First-principles data

With the learned potential PET-MAD, at its own relaxed structure and not DFT's, we obtain for Li2Pt2BC (space group No. 194) an equilibrium volume V_0 from a machine-learned potential of 10.98 Å³ per atom, a formation energy calculated with a machine-learned force field (MLFF) of -0.431 eV per atom and an energy above competing phases from a machine-learned potential of 102 meV atom⁻¹.